Formula & Symmetry & System & Theory & Remark & Result \\
\hline
InAlAs2 & R3m & As on Al's site & r2SCAN+rVV10 with HSE06 band edges & - & N$_{unpaired}$ (q = +2) 0.00; N$_{unpaired}$ (q = +1) 1; N$_{unpaired}$ (q = 0) 0.00 \\
IrV$_{3}$O$_{9}$ & C2/c, No. 15 & Ir$_{V}$, crystallographic site 4e, x/a = 0, y/b = 0.47, z/c = 0.25 & r2SCAN with HSE06 band edges & further charges may be stable & N$_{unpaired}$ (q = 0) 0.00; N$_{unpaired}$ (q = -1) 1; N$_{unpaired}$ (q = -2) 0.00 \\
MgZnSe$_{2}$ & P-4m2, No. 115 & V$_{Zn}$ & r2SCAN+rVV10 with HSE06 band edges & - & N$_{unpaired}$ (q = -1) 1; N$_{unpaired}$ (q = -2) 0.00 \\
Zr$_{2}$N$_{2}$Se & P6$_{3}$/mmc, No. 194 & Fe$_{Zr}$ & r2SCAN with HSE06 band edges & further charges may be stable & N$_{unpaired}$ (q = 0) 4; N$_{unpaired}$ (q = -1) 5 \\
CsNb$_{4}$Br$_{11}$ & Pmma, No. 51 & S$_{Br}$, 4j site at (0.09, 0.5, 0.22) & r2SCAN+rVV10 with HSE06 band edges & - & N$_{unpaired}$ (q = +1) 0.00; N$_{unpaired}$ (q = 0) 1 \\
Ca$_{2}$MgAs$_{2}$ & Cmc2$_{1}$, No. 36 & Cr$_{Mg}$ & r2SCAN+rVV10 with HSE06 band edges & - & N$_{unpaired}$ (q = +2) 2; N$_{unpaired}$ (q = +1) 3; N$_{unpaired}$ (q = 0) 4; N$_{unpaired}$ (q = -1) 5 \\
double perovskite Ca$_{2}$MgWO$_{6}$ & - & W$_{Mg}$ & r2SCAN with HSE06 band edges & - & N$_{unpaired}$ (q = +4) 0.00; N$_{unpaired}$ (q = +3) 1; N$_{unpaired}$ (q = +2) 2; N$_{unpaired}$ (q = +1) 3; N$_{unpaired}$ (q = 0) 2; N$_{unpaired}$ (q = -1) 1 \\
CuBeGaSe3 & Cm & Ga vacancy & r2SCAN with HSE06 band edges & further charges may be stable & N$_{unpaired}$ (q = -2) 1; N$_{unpaired}$ (q = -3) 0.00 \\
CsBa$_{2}$Ta$_{3}$O$_{10}$ & P4/mmm, No. 123 & V$_{Ta}$, 1d site at (0.5, 0.5, 0.5) & r2SCAN with HSE06 band edges & - & N$_{unpaired}$ (q = -1) 0.00; N$_{unpaired}$ (q = -4) 1; N$_{unpaired}$ (q = -5) 0.00 \\
4H-SiC & P63mc & Li on Si's site, site 2a at 0 0 0 & r2SCAN with HSE06 band edges & further charges may be stable & N$_{unpaired}$ (q = 0) 3; N$_{unpaired}$ (q = -1) 2; N$_{unpaired}$ (q = -2) 1; N$_{unpaired}$ (q = -3) 0.00 \\
Li$_{3}$Zn$_{2}$SbO$_{6}$ & C2/m, No. 12 & Li$_{Zn}$ & r2SCAN with HSE06 band edges & further charges may be stable & N$_{unpaired}$ (q = 0) 1; N$_{unpaired}$ (q = -1) 0.00 \\
Zn2VN3 & Cmc21 & Zn on V's site & r2SCAN with HSE06 band edges & - & N$_{unpaired}$ (q = +3) 0.00; N$_{unpaired}$ (q = +2) 1; N$_{unpaired}$ (q = +1) 2; N$_{unpaired}$ (q = -1) 0.00; N$_{unpaired}$ (q = -2) 1; N$_{unpaired}$ (q = -3) 0.00 \\